Calculations on AgHg4SbSe3 [P-43m, cubic] with r2SCAN+rVV10 yield a density of 8.22 g/cm³, an energy above competing phases of 136 meV/atom, a cohesive energy of 1.93 eV/atom and a states at Fermi level of 0.08 per eV per atom.